First-principles data

Zr2S3Te [P3m1] was studied in BEEF-vdW, where its volume of the unit cell equals 162.2 Å³ and its number of formula units Z equals 1.